orthorhombic Fe2Rh2Pt5 [Fmmm] by r2SCAN meta-GGA → bulk modulus K 243 GPa